Simulation summary

| Formula | Space group | Theory | Remark | Result |
|---|---|---|---|---|
| KAg2SbS4 | I-42m | r²SCAN and r²SCAN+rVV10 | has imaginary modes | high-frequency dielectric constant ε∞ 6.06; ionic dielectric constant 3.69; index of refraction 2.46; n_max − n_min 0.256; sub-bandgap reflectance 0.178; αel 29.5 Å³ per formula unit |
| Gd2V2O7 | C2 | r²SCAN+U and HSE06 | has imaginary modes | high-frequency dielectric constant ε∞ 4.34; index of refraction 2.08; n_max − n_min 0.238; sub-bandgap reflectance 0.124; αel 20.6 Å³ per formula unit; maximum polar-mode LO frequency ωLO 851 1/cm |